Task: estimate the r2SCAN+rVV10 result for Tl3Tm3US8 in R-3m.
Answer: nearest-neighbour Tm–S distance 2.70 Å, nearest-neighbour U–S distance 2.71 Å and nearest-neighbour Tl–S distance 3.22 Å

Task: estimate the r2SCAN + SOC result for p-type conduction in MgCd3Te4 in P-43m.
Answer: S (900 K, doping 1e+18 cm⁻³) 648 uV/K, S (900 K, doping 1e+19 cm⁻³) 450 uV/K, S (900 K, doping 1e+20 cm⁻³) 258 uV/K and S (900 K, doping 1e+21 cm⁻³) 106 uV/K

Q: What does MS-PBEl give for SiGeSe2S2 in P21 (2 + 2 superlattice)?
A: The harmonic average of the effective mass of holes over crystal directions is 0.679 m_e.

Task: estimate the r²SCAN result for NaMg4Pd5 in P4/mmm.
Answer: D(EF) 0.26 per eV per atom

Task: estimate the r2SCAN shifted to the HSE06 gap + SOC result for Ba2UO5 in C2/c.
Answer: n(0) 1.93, electronic dielectric constant 3.73, index of refraction at 589 nm 1.97, long-wavelength refractive-index anisotropy 0.079, double refraction for 589 nm light 0.078 and Abbe's number 32

Task: estimate the r2SCAN and r2SCAN+rVV10 result for AgMg2GaTe4 in I-42m (remark: signs depend on the cell's orientation).
Answer: electro-optic coefficient r63 3.75 pm/V and electro-optic coefficient r41 3.43 pm/V

Task: estimate the r2SCAN shifted to the HSE06 gap result for layered double perovskite La2CuSnO6.
Answer: refractive index along the c axis at 589 nm 2.01, n (E ∥ a, λ = 589 nm) 2.23 and nb(589 nm) 2.23

Task: estimate the r²SCAN result for Mo2Rh2Pt in C2/c.
Answer: molybdenum 4d density of states at the Fermi energy per eV per molybdenum atom 0.93, rhodium 4d density of states at the Fermi energy per eV per rhodium atom 0.65 and platinum 5d density of states at the Fermi energy per eV per platinum atom 0.45

Q: What does r2SCAN+rVV10 give for In2HfF6 in P-3m1?
A: The formation energy is -3.07 eV atom⁻¹.

Task: estimate the r²SCAN result for CaTiPd2 in P4/mmm.
Answer: worst-axis resistivity scaling figure of merit ρ0 × λ 18.3 ×10⁻¹⁶ Ω m²

Q: What does r²SCAN give for VP4 in C2/c (at 300 K)?
A: The v_median of heat carriers along the axis of smallest κ is 3.1 km/s and the κ-weighted median phonon lifetime for transport along the least conductive direction is 20 ps.

Q: What does r²SCAN give for SrCa2LaCu in P4/mmm?
A: The ⟨q_Bader⟩(Sr) is 0.72 e, the ⟨q_Bader⟩(Ca) is 1.13 e, the ⟨q_Bader⟩(La) is -0.28 e and the ⟨q_Bader⟩(Cu) is -2.71 e.

Q: What does r²SCAN give for Cu3TeS4 in Pmn21?
A: The CIELAB lightness L* is 72, the colour parameter a* is 2, the CIELAB b* is 0.00 and the C* (CIELAB color) is 2.

Task: estimate the r2SCAN+rVV10 result for bilayer ScHCl.
Answer: interlayer separation energy 0.240 J/m2, tangential interface stiffness (Kt) 11.8 GPa/nm and vertical separation Δz from the lower layer's top atom to the upper layer's bottom atom 3.06 Å

Task: estimate the r²SCAN result for Nb2Zn3Al3 in Pmmm.
Answer: ratio of absorption cross-section to particle volume for a small sphere suspended in water at wavelengths of 400 to 700 nm 13 μm²/μm³ and ratio of absorption cross-section to particle volume for a small sphere suspended in water at wavelengths of 700 to 1350 nm 7.9 μm²/μm³

Q: What does r²SCAN give for Pd5SiSb in P4/mmm?
A: The occupation n_5p per Sb atom is 3.2 and the band center ε_5p − EF of occupied Sb states is -4.67 eV.

Q: What does r2SCAN+rVV10 shifted to the HSE06 gap give for Y2GeAt2 in R-3m?
A: The computed blueshift of the absorption onset from the bandgap is 0.49 eV, the direct-transition absorption onset at α = 10 × 10⁴ cm⁻¹ is 1.10 eV, the coefficient of direct absorption for 589 nm light is 34 per μm and the ideal solar cell efficiency η (thickness L = 0.5 μm, direct absorption) is 12.0 %.

Task: estimate the r2SCAN+rVV10 result for Pr(NH2SO3)3·2H2O in P-1.
Answer: shear modulus 15.9 GPa, elastic modulus 40.3 GPa, Poisson's ratio 0.26, ρ_calc 2.73 g/cc, bulk modulus −V(∂P/∂V) 26.0 GPa and AU 1.2

Task: estimate the r²SCAN result for Ge6Si5C3 in Cm (+2% uniaxial strain along [001]).
Answer: cell volume per atom 16.8 Å³ per atom

Q: What does r2SCAN+U give for Sr2MnHfO6 in I4/m (at 600 K)?
A: The lattice component of thermal conductivity (κl) is 2.3 W/(m·K), the κL (isotopically pure) is 2.3 W/(m·K), the κL at 100 nm grain size is 2.3 W/(m·K), the lattice heat diffusivity is 0.74 mm²/s, the volumetric heat capacity at constant volume is 3.16 MJ/(m³ K) and the Cv-weighted anharmonic phonon linewidth as % of frequency is 6.2.

Task: estimate the WC result for NiAs-type PtBi in P63/mmc.
Answer: DOS within ~0.4 eV of EF 0.488 states/eV per atom

Task: estimate the HSE result for AlB2P3 in P3m1 (-1.5% uniaxial strain along [0001]).
Answer: average transverse strain 0.262 %

Q: What does HSE06 + SOC give for free carriers (electrons) in monoclinic InVO4 in C2/m?
A: The S (600 K, doping 1e+18 cm⁻³) is -726 uV/K, the S (600 K, doping 1e+19 cm⁻³) is -527 uV/K, the S (600 K, doping 1e+20 cm⁻³) is -329 uV/K and the S (600 K, doping 1e+21 cm⁻³) is -130 uV/K.

Q: What does r²SCAN give for HfZr3In2C2 in P3m1?
A: The EFG tensor eigenvalue Vzz for Hf is 11.4 ×10²¹ V/m², the ηQ(Hf) is 0.00, the absolute value of the nuclear quadrupole coupling constant of hafnium is 930 MHz and the frequency of the uppermost Hf NQR line is 199 MHz.

Task: estimate the HSE result for MgCu2SiSe4 in Pmn2_1 (+2.4% uniaxial strain along [010], other dimensions held).
Answer: computed bandgap 2.02 eV

Q: What does r²SCAN give for AuCrS2 in R-3m (at 300 K)?
A: The frequency at 50% cumulative lattice thermal conductivity is 60 cm-1 and the frequency at 90% cumulative lattice thermal conductivity is 175 cm-1.

Q: What does HSE give for Na2CrSbTe4 in P2/m?
A: The computed lowest direct bandgap is 0.40 eV.

Q: What does MVS give for NaCdAsO4 in I-4?
A: The electron band mass is 0.46 m_e.

Q: What does r²SCAN give for LaRh3PtB(10-12) in P6/mmm?
A: The work function Φ is 4.12 eV.

Q: What does r²SCAN give for InAl(BO3)2 in R-3 (at 600 K)?
A: The lattice component of thermal conductivity (κl) is 8.8 W/(m·K), the κL (isotopically pure) is 9.0 W/(m·K), the κL at 100 nm grain size is 6.3 W/(m·K), the lattice heat diffusivity is 2.3 mm²/s, the volumetric heat capacity at constant volume is 3.78 MJ/(m³ K) and the Cv-weighted anharmonic phonon linewidth as % of frequency is 1.8.

Q: What does r2SCAN+rVV10 give for I4/mmm K2HgO2(001) with a Pnma CaTiO3(010) overlayer?
A: The work of interfacial separation is 1.60 J/m2, the shortest nearest-neighbor distance across the interface is 2.17 Å and the interface dipole potential step ΔV is 4.29 eV.

Task: estimate the HSE result for the vacancy-Ta pair (v_Hf–Ta_Hf) in HfZrO4 in Pc (an ordered alloy).
Answer: metastable ε(-/2-) − Ev 1.95 eV, metastable Ec − ε(-/2-) 3.63 eV, metastable ε(2-/3-) − Ev 1.60 eV and metastable Ec − ε(2-/3-) 3.98 eV